DFT results

When Ta(100) (Im-3m) deposited on La(100) (Fm-3m) is calculated with r2SCAN+rVV10, the interfacial work of separation is 2.43 J/m2, the minimum distance across the interface d<sub>min</sub> is 2.97 angstrom and the ΔΦ (Ta relative to La) is 1.03 eV.

We ran r2SCAN+rVV10 on PbTiO<sub>3</sub>(110) (Pm-3m) deposited on AlF<sub>3</sub>(10-14) (R-3c) and found that its interfacial work of separation is 1.67 J/m2, its minimum distance across the interface d<sub>min</sub> is 1.75 angstrom and its interface dipole is -3.84 eV.